Computed values

crystal, symmetry, theory, remark, result
Mg6ZnO7, "C2/m, no. 12", GGA-PBEsol, -, volume of the unit cell 262.9 Å³; number of atoms in the cell 28; volume per atom 9.388 Å³
Hf3Se2, I4/mmm, HSE06+D3(BJ), -, volume of the unit cell 197.7 Å³; number of formula units Z 2
SnGe6Si, P3m1, r2SCAN-L, -, volume of the unit cell 194.5 Å³; number of formula units Z 1; volume per atom 24.31 Å³
CaSn3GeO9, "C2, no. 5", rigid-ion Morse (force field), doubtful: it relaxed to a cell whose proportions differ from the given one's by over 8%, volume of the unit cell (Z = 2) 427.2 Å³
TaRu3, "P6_3/mmc, no. 194", r²SCAN, -, volume of the unit cell 116.2 Å³; number of atoms in the cell 8
NiAl (nickel monoaluminide), "Imma, no. 74", GGA-PBEsol, -, volume of the unit cell (8 atoms) 94.85 Å³
Ni2OSBr2, Pmm2, LDA, -, volume of the unit cell 104.1 Å³; number of formula units Z 1; volume per atom 17.35 Å³
Sc4Pt3Zn, "R-3m, no. 166", r²SCAN, -, "volume of the unit cell (hexagonal axes, Z = 3) 428.9 Å³"